Simulation summary

La2MnNi3Sb4 (lanthanum manganese nickel antimonide) (No. 115) / DFT (r2SCAN) / ΔE_hull 80 meV per atom / cohesion energy 4.23 eV/atom / DOS(E_F) 0.35 per eV per atom / Sommerfeld parameter γ from the bare DOS at E_F 8.3 mJ/(mol K²) / density 7.86 g/cm3 / ΔH_f (incl. SOC) -0.709 eV/atom
Ti-Rh-Zn compound TiRh4Zn3 (No. 139) / DFT (r2SCAN) / ΔE_hull 0.0 meV per atom / cohesion energy 4.53 eV/atom / DOS(E_F) 0.45 per eV per atom / Sommerfeld parameter γ from the bare DOS at E_F 8.56 mJ/(mol K²) / density 10.06 g/cm3
W4Mn (I4/m) / DFT (r2SCAN) / ΔE_hull 136 meV per atom / cohesion energy 6.88 eV/atom / DOS(E_F) 0.87 per eV per atom / Sommerfeld parameter γ from the bare DOS at E_F 10.30 mJ/(mol K²) / density 17.1 g/cm3 / ΔH_f (incl. SOC) 0.146 eV/atom
Ti-Mn-Ru-Rh compound TiMnRuRh (No. 216) / DFT (r2SCAN) / ΔE_hull 56 meV per atom / cohesion energy 5.50 eV/atom / DOS(E_F) 0.86 per eV per atom / Sommerfeld parameter γ from the bare DOS at E_F 8.12 mJ/(mol K²) / density 8.98 g/cm3
Ca5GaAl4Si5 (calcium gallium aluminum silicide) (No. 187) / DFT (r2SCAN) / ΔE_hull 10 meV per atom / cohesion energy 3.86 eV/atom / DOS(E_F) 0.38 per eV per atom / Sommerfeld parameter γ from the bare DOS at E_F 13.7 mJ/(mol K²) / density 2.60 g/cm3
Mg-Pd compound Mg5Pd3 (No. 140) / DFT (r2SCAN) / ΔE_hull 43 meV per atom / cohesion energy 3.14 eV/atom / DOS(E_F) 0.37 per eV per atom / Sommerfeld parameter γ from the bare DOS at E_F 7.04 mJ/(mol K²) / density 5.20 g/cm3
Ti-Sn-Bi compound Ti12SnBi3 (No. 47) / DFT (r2SCAN) / ΔE_hull 4 meV per atom / cohesion energy 4.37 eV/atom / DOS(E_F) 0.76 per eV per atom / Sommerfeld parameter γ from the bare DOS at E_F 28.6 mJ/(mol K²) / density 7.36 g/cm3 / ΔH_f (incl. SOC) -0.199 eV/atom
Sc-Zr-Ag compound ScZrAg4 (No. 123) / DFT (r2SCAN) / ΔE_hull 16 meV per atom / cohesion energy 3.71 eV/atom / DOS(E_F) 0.30 per eV per atom / Sommerfeld parameter γ from the bare DOS at E_F 4.26 mJ/(mol K²) / density 8.40 g/cm3
CoPtSe4 (P2/m) / r2SCAN+rVV10 / ΔE_hull 23 meV per atom / cohesion energy 4.03 eV/atom / DOS(E_F) 0.24 per eV per atom / Sommerfeld parameter γ from the bare DOS at E_F 3.42 mJ/(mol K²) / density 8.29 g/cm3 / ΔH_f (incl. SOC) -0.377 eV/atom
Y-Pd-Cu compound YPdCu4 (No. 216) / DFT (r2SCAN) / ΔE_hull 0.0 meV per atom / cohesion energy 4.32 eV/atom / DOS(E_F) 0.65 per eV per atom / Sommerfeld parameter γ from the bare DOS at E_F 9.18 mJ/(mol K²) / density 8.65 g/cm3
La12Ni6Sn (Im-3) / DFT (r2SCAN) / ΔE_hull 0.0 meV per atom / cohesion energy 4.44 eV/atom / DOS(E_F) 1.09 per eV per atom / Sommerfeld parameter γ from the bare DOS at E_F 49.0 mJ/(mol K²) / density 6.63 g/cm3 / ΔH_f (incl. SOC) -0.322 eV/atom
La-Y-In compound LaYIn2 (No. 225) / DFT (r2SCAN) / ΔE_hull 28 meV per atom / cohesion energy 3.83 eV/atom / DOS(E_F) 0.47 per eV per atom / Sommerfeld parameter γ from the bare DOS at E_F 4.44 mJ/(mol K²) / density 6.61 g/cm3
Y-Fe-Rh-Al compound Y2FeRhAl4 (No. 38) / DFT (r2SCAN) / ΔE_hull 72 meV per atom / cohesion energy 4.69 eV/atom / DOS(E_F) 0.65 per eV per atom / Sommerfeld parameter γ from the bare DOS at E_F 12.24 mJ/(mol K²) / density 4.95 g/cm3
ZnMnZrS4 (zinc manganese zirconium sulfide) (No. 74) / DFT (r2SCAN) / ΔE_hull 52 meV per atom / cohesion energy 4.49 eV/atom / DOS(E_F) 0.06 per eV per atom / Sommerfeld parameter γ from the bare DOS at E_F 1.05 mJ/(mol K²) / density 3.94 g/cm3
Y8P3Te4Se (No. 166) / r2SCAN+rVV10 / ΔE_hull 7 meV per atom / cohesion energy 5.46 eV/atom / DOS(E_F) 0.32 per eV per atom / Sommerfeld parameter γ from the bare DOS at E_F 12.0 mJ/(mol K²) / density 5.59 g/cm3 / ΔH_f (incl. SOC) -1.829 eV/atom
Na2ThPa2Te6 (sodium thorium protactinium telluride) (No. 12) / r2SCAN+rVV10 / ΔE_hull 62 meV per atom / cohesion energy 4.52 eV/atom / DOS(E_F) 0.60 per eV per atom / Sommerfeld parameter γ from the bare DOS at E_F 15.4 mJ/(mol K²) / density 6.62 g/cm3 / ΔH_f (incl. SOC) -1.120 eV/atom
SmScSi (samarium scandium silicide) (No. 139) / DFT (r2SCAN) / ΔE_hull 0.0 meV per atom / DOS(E_F) 0.52 per eV per atom / Sommerfeld parameter γ from the bare DOS at E_F 3.66 mJ/(mol K²) / density 5.20 g/cm3 / net moment of the non-4f electrons 0.96 μB per formula unit
Ba8Rh3Ag2 (C2/m) / DFT (r2SCAN) / ΔE_hull 46 meV per atom / cohesion energy 3.14 eV/atom / DOS(E_F) 0.55 per eV per atom / Sommerfeld parameter γ from the bare DOS at E_F 16.8 mJ/(mol K²) / density 4.95 g/cm3
Sr4Ga3Ge (strontium gallium germanide) (No. 25) / DFT (r2SCAN) / ΔE_hull 39 meV per atom / cohesion energy 3.00 eV/atom / DOS(E_F) 0.70 per eV per atom / Sommerfeld parameter γ from the bare DOS at E_F 13.12 mJ/(mol K²) / density 4.29 g/cm3
Sc-Zr-In compound ScZr6In (No. 123) / DFT (r2SCAN) / ΔE_hull 56 meV per atom / cohesion energy 5.18 eV/atom / DOS(E_F) 1.05 per eV per atom / Sommerfeld parameter γ from the bare DOS at E_F 19.84 mJ/(mol K²) / density 6.39 g/cm3
quadruple perovskite BiMn7O12 (No. 12) / r2SCAN+U / ΔE_hull 34 meV per atom / DOS(E_F) 0.13 per eV per atom / Sommerfeld parameter γ from the bare DOS at E_F 6.4 mJ/(mol K²) / density 6.24 g/cm3 / ΔH_f (incl. SOC) -1.891 eV/atom
Ca5Ga2Ge5 (calcium gallium germanide) (No. 12) / DFT (r2SCAN) / ΔE_hull 115 meV per atom / cohesion energy 3.53 eV/atom / DOS(E_F) 0.32 per eV per atom / Sommerfeld parameter γ from the bare DOS at E_F 9.1 mJ/(mol K²) / density 4.09 g/cm3
Ti6Sb2P (No. 189) / DFT (r2SCAN) / ΔE_hull 0.0 meV per atom / cohesion energy 4.84 eV/atom / DOS(E_F) 0.90 per eV per atom / Sommerfeld parameter γ from the bare DOS at E_F 19.08 mJ/(mol K²) / density 5.96 g/cm3 / ΔH_f (incl. SOC) -0.776 eV/atom
Rh2NiSb (rhodium nickel antimonide) (No. 139) / DFT (r2SCAN) / ΔE_hull 23 meV per atom / cohesion energy 4.78 eV/atom / DOS(E_F) 0.69 per eV per atom / Sommerfeld parameter γ from the bare DOS at E_F 6.48 mJ/(mol K²) / density 11.12 g/cm3 / ΔH_f (incl. SOC) -0.252 eV/atom
Zr-Cu-Ga-Al compound Zr2Cu4GaAl (No. 164) / DFT (r2SCAN) / ΔE_hull 28 meV per atom / cohesion energy 4.55 eV/atom / DOS(E_F) 0.38 per eV per atom / Sommerfeld parameter γ from the bare DOS at E_F 7.20 mJ/(mol K²) / density 7.29 g/cm3
La-Pd-Au-Sn compound LaPdAuSn2 (No. 119) / DFT (r2SCAN) / ΔE_hull 65 meV per atom / cohesion energy 4.32 eV/atom / DOS(E_F) 0.38 per eV per atom / Sommerfeld parameter γ from the bare DOS at E_F 4.50 mJ/(mol K²) / density 9.48 g/cm3 / ΔH_f (incl. SOC) -0.732 eV/atom
PuAm6O12 (plutonium americium oxide) (No. 148) / DFT (r2SCAN) / ΔE_hull 0.0 meV per atom / cohesion energy 5.96 eV/atom / DOS(E_F) 0.55 per eV per atom / Sommerfeld parameter γ from the bare DOS at E_F 24.5 mJ/(mol K²) / density 11.03 g/cm3 / ΔH_f (incl. SOC) -3.348 eV/atom
Mg-Pt-Zn compound Mg3Pt3Zn2 (No. 71) / DFT (r2SCAN) / ΔE_hull 18 meV per atom / cohesion energy 3.86 eV/atom / DOS(E_F) 0.25 per eV per atom / Sommerfeld parameter γ from the bare DOS at E_F 4.80 mJ/(mol K²) / density 10.78 g/cm3 / ΔH_f (incl. SOC) -0.694 eV/atom
MgIrP (magnesium iridium phosphide) (No. 14) / DFT (r2SCAN) / ΔE_hull 27 meV per atom / cohesion energy 4.76 eV/atom / DOS(E_F) 0.13 per eV per atom / Sommerfeld parameter γ from the bare DOS at E_F 0.90 mJ/(mol K²) / density 8.86 g/cm3 / ΔH_f (incl. SOC) -0.669 eV/atom
Nd-Pt-Sn compound NdPtSn (No. 62) / DFT (r2SCAN) (remark: 4f levels left out) / ΔE_hull 0.0 meV per atom / DOS(E_F) 0.50 per eV per atom / Sommerfeld parameter γ from the bare DOS at E_F 3.57 mJ/(mol K²) / density 10.93 g/cm3 / ΔH_f (incl. SOC) -1.123 eV/atom
Ba2Zn6Si3 (barium zinc silicide) (No. 189) / DFT (r2SCAN) / ΔE_hull 49 meV per atom / cohesion energy 2.73 eV/atom / DOS(E_F) 0.24 per eV per atom / Sommerfeld parameter γ from the bare DOS at E_F 6.2 mJ/(mol K²) / density 5.46 g/cm3
Sc3S2 (scandium sulfide) (No. 166) / DFT (r2SCAN) / ΔE_hull 8 meV per atom / cohesion energy 5.29 eV/atom / DOS(E_F) 0.56 per eV per atom / Sommerfeld parameter γ from the bare DOS at E_F 6.55 mJ/(mol K²) / density 3.38 g/cm3